BaAl<sub>3</sub>Ge (I4mm); r²SCAN; EFG tensor eigenvalue V<sub>zz</sub> for Ba 2.88 ×10²¹ V/m²; quadrupole asymmetry parameter for barium 0.00; magnitude of C<sub>Q</sub>(Ba) 16.4 MHz; highest NQR transition frequency for Ba 8.21 MHz; EFG tensor eigenvalue V<sub>zz</sub> for Ge 1.88 ×10²¹ V/m²; quadrupole asymmetry parameter for germanium 0.00
LaBS<sub>3</sub> (Pna2<sub>1</sub>); r²SCAN; mean La on-site force constant 106 N/m; mean B on-site force constant 293 N/m; mean S on-site force constant 160 N/m
CoAg<sub>3</sub>Ti<sub>2</sub>Al<sub>2</sub> (C222); r²SCAN; electronic DOS in a window of about ±0.4 eV centered on the Fermi energy 0.616 states/eV per atom
TaNb<sub>4</sub>Sb<sub>4</sub> (I4/m); r²SCAN; average Bader volume per Ta atom 18.0 Å3; average Bader volume per Nb atom 16.5 Å3; average Bader volume per Sb atom 27.0 Å3
SnGe<sub>6</sub>Pb (R3m); GGA-PBEsol; wavenumber of the lowest-lying optical phonon at the Brillouin zone centre (negative if imaginary) 19.33 cm-1
dihafnium sulfide (0001) (P6<sub>3</sub>/mmc)/boron(10-11) (R-3m) stack; r2SCAN+rVV10; d<sub>min</sub> (film–substrate) 2.21 angstrom
Ag<sub>2</sub>Cr<sub>3</sub>TaS<sub>8</sub> (R-3m), spin-parallel state; sX-LDA; highest spin moment of any atom 3.461 μ_B
Tl<sub>4</sub>MnPu<sub>3</sub>O<sub>12</sub> (Im-3m); r²SCAN; ΔE<sub>hull</sub> 175 meV/atom; crystal binding energy relative to isolated atoms 4.81 eV per atom; ρ<sub>calc</sub> 9.80 g/cm3; ΔE<sub>f</sub> with SOC -2.073 eV per atom